Ga4In8Sb5P7 (#5) / DFT (r2SCAN) / average distance between P and its 4 nearest neighbours: 2.531 angstrom / average distance between Sb and its 4 nearest neighbours: 2.734 angstrom